Crystal; Space group; Functional; Result
BaSbSc; I4/mmm; r2SCAN+rVV10; density of states at the Fermi level 0.64 per eV per atom
Mg2PdSi; R3m; DFT-r2SCAN; "dip position in the reflection spectrum 400 nm; reflectance at the dip 40 %"